DFT results

the AgCuAl₂Se₄(102) surface (I-42m, tetragonal) (top layer Se, then AgCuAl₂Se₂, from the bulk band edges) was studied in HSE, where its CBM depth below vacuum equals 4.13 eV.

Sr₄O(SeO₃)Se₂ (Pm, monoclinic) was studied in r²SCAN (remark: signs depend on the cell's orientation), where its electrooptic constant r42 equals -2.72 pm/V, its electrooptic constant r11 equals -1.97 pm/V, its electrooptic constant r23 equals -1.36 pm/V, its electrooptic constant r13 equals 0.56 pm/V, its electrooptic constant r33 equals -0.47 pm/V and its electrooptic constant r51 equals -0.40 pm/V.